Calculations on cubic carbon(110) deposited on monoclinic arsenic triselenide (010) with r2SCAN+rVV10 with HSE06 band edges yield a valence offset (film less substrate) of -0.63 eV and a conduction offset (film less substrate) of 2.71 eV.
Calculations on trigonal Mg2ZnAs2 [#156] with the study of doping limits (r2SCAN, against HSE06's band edges) yield a n-type doping limit below the conduction-band bottom of 0.199 eV and a p-type doping limit above the valence-band top of -0.38 eV.
With r2SCAN with HSE06 band edges, we obtain for interstitial H in SrAl2O4 [P63] (in the growth that favours it most) a formation energy with Fermi level at valence band top (charge +1) of -1.93 eV, a formation energy with Fermi level at valence band top (charge 0) of 2.97 eV and a formation energy with Fermi level at valence band top (charge -1) of 5.92 eV.
Calculations on monoclinic K2LiLaBr6 [#14] with r2SCAN+rVV10 yield a field gradient Vzz (K) of -0.73 ×10²¹ V/m², a field gradient's asymmetry (K) of 0.32, a quadrupole coupling size (K) of 1.06 MHz, a highest NQR line (K) of 0.541 MHz, a field gradient Vzz (Li) of -0.017 ×10²¹ V/m² and a field gradient's asymmetry (Li) of 0.99.
With HSE06 with spin–orbit coupling, we obtain for conduction electrons in monoclinic Ba2Ca3Bi4 [#14] a Seebeck coefficient at 300 K (doping 1e+18 per cm³) of -462 μV/K, a Seebeck coefficient at 300 K (doping 1e+19 per cm³) of -274 μV/K, a Seebeck coefficient at 300 K (doping 1e+20 per cm³) of -129 μV/K and a Seebeck coefficient at 300 K (doping 1e+21 per cm³) of -63 μV/K.
With a learned potential, on a structure that it relaxed and DFT didn't, we obtain for trigonal Ti6N [#162] (partner: sapphire(0001)) a work of adhesion to sapphire(0001) by a learned potential, on a structure that it relaxed and DFT didn't of 1.96 J/m².
With r2SCAN, we obtain for monoclinic Fe4Pd5Pt2 [#12] a magnetisation of 1.14 T and a spin polarisation at Fermi level of -55 %.
With r2SCAN, we obtain for an excess electron self-trapped as a small polaron in tetragonal silica [#122] (remark: no self-trapped carrier was found) a trapping energy of 0.00 eV.
With r2SCAN, we obtain for orthorhombic Fe5Al6 [#71] a largest atomic moment of 2.47 μB, a magnetisation of 0.00 T, a size of the spin polarisation at Fermi level of 0.00 % and a lead of parallel spins over the best other order of -17 meV per magnetic atom.
With r2SCAN, we obtain for orthorhombic Mg5Pt6In [#71] a width of hyperbolic range of 0.00 eV and a mean interband ε2 from 800 to 2500 nm of 20.
With r2SCAN, we obtain for tetragonal Ti3WGa2 [#123] a bulk modulus of 147 GPa.
With r2SCAN+rVV10, we obtain for tetragonal Ba2Pt4SnBi3 [#115] an electrons per atom (filled shells, Sn 5p) of 2.9, a band centre from the Fermi level (filled shells, Sn 5p) of -3.02 eV, an electrons per atom (filled shells, Bi 6s) of 1.8, a band centre from the Fermi level (filled shells, Bi 6s) of -11.37 eV, an electrons per atom (filled shells, Bi 6p) of 3.5 and a band centre from the Fermi level (filled shells, Bi 6p) of -3.53 eV.